First-principles data

double perovskite Ba2InTaO6; the Bethe-Salpeter equation (on r2SCAN's bands); BSE binding energy of the lowest singlet exciton 1.116 eV; exciton singlet–triplet splitting 251.0 meV; lowest bright exciton oscillator strength for optimally polarised light 4.4 per nm³; total oscillator strength of the lowest bright exciton 4.376 per nm³; energy of the first non-dark singlet exciton relative to the lowest singlet 452 meV; energy offset ΔE of the lowest optically bright exciton from the lowest singlet state 452 meV
Mg2ZnO3 (space group P-3m1), gap: HSE06; the Bethe-Salpeter equation (on r2SCAN's bands); BSE binding energy of the lowest singlet exciton 0.463 eV; energy offset ΔE of the lowest optically bright exciton from the lowest singlet state 344 meV; energy of the first non-dark singlet exciton relative to the lowest singlet 317 meV; total oscillator strength of the lowest bright exciton 0.38 per nm³; lowest bright exciton oscillator strength for optimally polarised light 1.1 per nm³; exciton singlet–triplet splitting 84.6 meV
AuScS2 (space group R-3m, #166); the Bethe-Salpeter equation (on r2SCAN's bands); BSE binding energy of the lowest singlet exciton 0.172 eV; lowest bright exciton oscillator strength for optimally polarised light 1.44 per nm³; total oscillator strength of the lowest bright exciton 0.96 per nm³; energy of the first non-dark singlet exciton relative to the lowest singlet 16 meV; energy offset ΔE of the lowest optically bright exciton from the lowest singlet state 20 meV
BaPt(CN)4 (space group P4/mcc, #124); the Bethe-Salpeter equation (on r2SCAN's bands); BSE binding energy of the lowest singlet exciton 1.245 eV; energy offset ΔE of the lowest optically bright exciton from the lowest singlet state 0.000 meV; energy of the first non-dark singlet exciton relative to the lowest singlet 0.000 meV; total oscillator strength of the lowest bright exciton 1.00 per nm³; lowest bright exciton oscillator strength for optimally polarised light 3.0 per nm³; exciton singlet–triplet splitting 297.3 meV